Calculated properties

r²SCAN0 gives alpha-WCl6 a unit cell volume (hexagonal axes, 21 atoms) of 590.9 Å³ and a volume per atom of 28.14 Å³.

r2SCAN gives TbIr2Si2 (space group P4/nmm) a unit cell volume (Z = 2) of 166.0 Å³.

PBE predicts that MgZnSi4O10 (space group Amm2) has a unit-cell volume of 314.8 Å³ and a number of formula units Z of 2.

r2SCAN predicts that Zr6Nb2O17 (space group C2) has a unit cell volume of 1080 Å³ and a number of atoms in the cell of 100.

LDA predicts that LuRu (space group Pm-3m) has a volume of the conventional unit cell of 34.30 Å³ and a number of formula units Z of 1.

PBE+D3(BJ) gives W2MoTaS8 (space group P-6m2) a cell volume V (Z = 1) of 212.3 Å³.

PBE predicts that TiSiO4 (space group C2) has a unit cell volume (24 atoms) of 453.3 Å³.

r2SCAN predicts that Mn4TaS8 (space group Cm) has a unit cell volume (26 atoms) of 533.5 Å³.

PW91 gives fcc Au a volume of the conventional unit cell (4 atoms) of 72.93 Å³.

PET-OMat-S (machine-learned potential) gives Ba2SiTe4 (space group P2_1/m) a conventional cell volume of 545.8 Å³ and a number of formula units Z of 2.

r2SCAN predicts that cubic Laves phase ScIr2 has a cell volume V (Z = 8) of 398.4 Å³.

PBE gives ErCo3Ga2 (space group P6/mmm) a cell volume (18 atoms) of 265.0 Å³ and a volume per atom of 14.72 Å³.

r2SCAN gives Ca2MgZn7 (space group P-4m2) a unit cell volume of 193.4 Å³ and a number of formula units Z of 1.

r2SCAN predicts that Ti3Zn2N (space group P4132) has a conventional cell volume of 318.0 Å³ and a number of formula units Z of 4.

MACE-MPA-0 (machine-learned potential) predicts that HfC (space group P6_3mc) has a cell volume (16 atoms) of 253.1 Å³.

PET-OMat-S (machine-learned potential) predicts that AuAgPdSn (space group P3m1) has a cell volume of 85.97 Å³, a number of atoms in the cell of 4 and a volume per atom of 21.49 Å³.

r²SCAN+rVV10 gives V4MoWNi2 (space group Cmmm) a conventional cell volume (16 atoms) of 209.0 Å³.

r²SCAN+U gives AcFeSbO6 (space group P-31c) a unit cell volume of 253.4 Å³ and a number of atoms in the cell of 18.

PBEsol predicts that lonsdaleite (C) (space group P6_3/mmc) has a volume of the unit cell (4 atoms) of 22.52 Å³ and a volume per atom of 5.631 Å³.

PBEsol gives YSc2GaN4 (space group Cmmm) a cell volume of 184.6 Å³ and a number of formula units Z of 2.

PBEsol predicts that InGaPAs (space group R3m) has a cell volume V (hexagonal axes) of 288.6 Å³ and a number of formula units Z of 3.

PET-OMat-S (machine-learned potential) predicts that Fe3CoPd8 (space group P2/m) has a volume of the unit cell of 171.5 Å³ and a number of formula units Z of 1.

r2SCAN predicts that HoNi2P2 (space group I4/mmm) has a volume of the unit cell (10 atoms) of 137.4 Å³ and a volume per atom of 13.74 Å³.

PBEsol predicts that KNbO3 (space group Amm2) has a cell volume V (10 atoms) of 128.3 Å³.

r2SCAN gives MnCo3Ge2 (space group P-3m1) a unit cell volume of 140.9 Å³ and a number of formula units Z of 2.

optB88-vdW predicts that WZr3Te8 (space group Imm2) has a unit cell volume (Z = 2) of 740.2 Å³.

PET-MAD-S 1.6 (machine-learned potential) gives InGa4N2As3 (space group R3m) a unit cell volume (hexagonal axes, Z = 3) of 566.4 Å³.

r2SCAN gives SrCa2MnN3 (space group P2_1/m) a unit-cell volume of 238.0 Å³ and a number of formula units Z of 2.

r2SCAN gives Ti2CoNiSi4 (space group Pm) a conventional cell volume (8 atoms) of 101.5 Å³.

r2SCAN predicts that Pd8Zn2Se (space group P4/mmm) has a cell volume (11 atoms) of 167.8 Å³ and a volume per atom of 15.25 Å³.

PET-OMat-S+D3(BJ) (machine-learned potential) gives RbLiSnCl6 (space group P312) a unit cell volume (Z = 1) of 263.9 Å³ and a volume per atom of 29.32 Å³.

r2SCAN gives LiBF4 (space group P3_121) a cell volume V of 219.1 Å³ and a number of atoms in the cell of 18.